formula, symmetry, functional, unit-cell volume [Å³], number of atoms in the cell
RbAgI3, Cmc21, r2SCAN+rVV10, 892.8, 20